Calculations on Li2Ni3F8 (P4332) with r2SCAN+U (remark: the magnetic order is undecided) yield a magnetization M of 0.46 μB/atom. Calculations on RuRh3Ga4 (P4/mmm) with r²SCAN yield a modulus of rigidity (G) of 95.8 GPa, a modulus of elasticity of 250 GPa, a Poisson's ratio of 0.31, a mass density of 10.6 g/cm³, a bulk modulus under hydrostatic loading of 216 GPa and a universal anisotropy of 0.00. Calculations on AuSbTe2 (R-3m) with r2SCAN+rVV10 yield a 400–700 nm absorption cross section per volume of a sphere in water in the small-particle limit of 5.5 μm²/μm³ and a 700–1350 nm absorption cross section per volume of a sphere in water in the small-particle limit of 2.0 μm²/μm³. With rVV10, we obtain for a sheet of Sn4TeS7 (P3m1) (1 layer) (remark: doubtful) a surface EA of 5.70 eV. With r²SCAN, we obtain for Mg3PtSn (C2/m) a main component Vzz of the EFG tensor at Sn of -6.68 ×10²¹ V/m² and a ηQ(Sn) of 0.90. With r²SCAN, we obtain for Ca2Ni3Si2 (C2/m) an imaginary dielectric function ε2 (interband only) at 3 eV of 9.3 and an imaginary dielectric function ε2 (interband only) at 5 eV of 5.2. Calculations on Ni3Sn-type Ti3In (+1% isotropic strain within the (0001) plane) with WC yield an average DOS within approximately ±0.2 eV of the Fermi level of 1.021 states/eV per atom. Calculations on Ca2Zn4GeSi3 (P-4m2) with r²SCAN yield an unscreened Drude plasma energy of 4.82 eV, a lowest principal unscreened plasma frequency of 1.68 eV, a first (lowest) plasmon energy of 14.33 eV, a fraction of incident sunlight absorbed by an opaque specimen of 45 %, a visible transmittance T_vis at a film thickness of 10 nm of 20 % and a spectral extent of optical hyperbolicity of 0.40 eV. With r2SCAN+rVV10 shifted to the HSE06 gap, we obtain for NaAuUTe3 (Cmcm) a computed offset of the absorption onset above the band gap of 0.47 eV, a direct absorption edge (α = 10 μm⁻¹) of 1.76 eV, an optical absorption coefficient for vertical transitions at a wavelength of 589 nm of 12 per μm and a theoretical maximum power conversion efficiency of a 0.5 μm thick solar cell from direct absorption of 20.2 %. Calculations on a neutral tungsten monovacancy (V_{W}) in TaW7 (Im-3m) (8c position, (x, y, z) = (0.25, 0.25, 0.25), tungsten-rich environment) with r²SCAN yield an unrelaxed defect formation energy of 4.25 eV and a net moment change of 0.0 Bohr magnetons. Calculations on La2Au4Zn3Ge (P-4m2) with r²SCAN yield a wavelength of the dip in reflectivity of 690 nm and a dip reflectance of 62 %. With r2SCAN+SOC, we obtain for ErAgSi (P-62m) (remark: The undoped crystal's own electrons and holes change the coefficient by 10 μV/K or more up to 10²¹ per cm³ at 300 K, up to 10²¹ at 600 K and up to 10²¹ at 900 K, and the second set's often at heavier doping and lower temperature too. Those values, of which some even have their sign reversed, hang on the overlap, and on giving electrons and holes the same relaxation time. r2SCAN can close a real gap. In the DFT code and without spin-orbit coupling, HSE06 gives these bands no gap) an intrinsic a-axis conductivity per unit relaxation time (σa/τ) at T = 300 K of 25 ×10¹⁸ per Ω m s, an intrinsic a-axis conductivity per unit relaxation time (σa/τ) at T = 600 K of 27 ×10¹⁸ per Ω m s, an intrinsic a-axis conductivity per unit relaxation time (σa/τ) at T = 900 K of 30 ×10¹⁸ per Ω m s, an undoped conductivity σ along lattice vector c divided by scattering time τ at 300 K of 74 ×10¹⁸ per Ω m s, an undoped conductivity σ along lattice vector c divided by scattering time τ at 600 K of 81 ×10¹⁸ per Ω m s and an undoped conductivity σ along lattice vector c divided by scattering time τ at 900 K of 89 ×10¹⁸ per Ω m s. With r2SCAN+rVV10, we obtain for the (001) surface of Ta2TiO6 (P42/mnm) (8.9 Å film) a maximum site-projected spin moment of 0.000 Bohr magnetons. Calculations on Ba3Al2Ge2 (Immm) with r²SCAN yield a CIELAB lightness L* of 70, a color coordinate a* of 2, a color parameter b* of -4 and a CIELAB chroma C* of 5. With r2SCAN+U, we obtain for Na3CoCl6 (P-1) a largest spin magnetic moment in an atom-centered sphere of 2.99 Bohr magnetons. Calculations on FrNp2F8 (C2/m) with r2SCAN+U yield a magnetization M of 0.64 μB/atom. Calculations on Y2MgGe2 (P4/mbm) with r²SCAN yield a relative increase in electrical resistivity with temperature at 300 K of 0.37 % per K, a ρ(77 K) of 4.7 μΩ cm, a resistivity of a 8 nm nanowire along the most favorable of the three axes at 300 K of 39 μΩ cm, a current-weighted MFP at 300 K of 11 nm, a τ_Drude (300 K) of 21 fs and an electronic thermal conductivity LσT at 300 K (Wiedemann–Franz) of 22 W m⁻¹ K⁻¹. Calculations on Rb3Y(BO3)2 (P-3m1) with r²SCAN yield an avg. Bader vol. (Rb) of 25.1 Å³, an avg. Bader vol. (Y) of 12.5 Å³, an avg. Bader vol. (B) of 1.7 Å³ and an avg. Bader vol. (O) of 16.8 Å³. With LC-ωPBE, we obtain for LiNiO6I (P312) a computed min. direct gap of 8.546 eV. With r²SCAN, we obtain for Ca6MgAg (I4/mmm) a volume per atom of 35.5 Å³ per atom. Calculations on VMoCoPt (Pmmm) with r²SCAN yield a ρλ figure of merit along the worst transport axis of 13.1 ×10⁻¹⁶ Ω m². With r²SCAN, we obtain for a Ba3Pd2Cu2(010) slab (C2/m) (4.4 Å thick layer) an average DOS within approximately ±0.2 eV of the Fermi level of 0.505 states/eV per atom. With PBEsol, we obtain for Pd2Ni (I4/mmm) (spins alternating (101) planes) a volume per atom of 13.3 Å³ per atom. With r2SCAN+rVV10, we obtain for Ca2SnBr6 (P-31m) an ω_max of 241 1/cm, a highest zone-center longitudinal optical phonon frequency of 238 1/cm, an average phonon wavenumber of 111 1/cm, a first-moment Debye temperature of 212 K, a width of the widest forbidden frequency range between phonon bands of 35 1/cm and a zero-point vibrational energy of 20.6 meV atom⁻¹.